When IrCdIn (Pmmm) is calculated with DFT (r2SCAN), the bulk modulus is 120 GPa. We ran DFT (r2SCAN) on tetragonal BaRu2Ge2B (P4/mmm) and found that its bulk modulus is 96 GPa.